{"formula": "CaCl2F8", "sg": "C2/c", "xc": "DFT-r2SCAN", "bulk elastic modulus [GPa]": 22}
{"formula": "Ni2IrInB", "sg": "P4/mmm", "case": "Ir-193 Moessbauer spectrometry", "xc": "DFT-r2SCAN", "isomer shift at Ir nuclei with respect to a metallic Ir absorber [mm/s]": -0.45}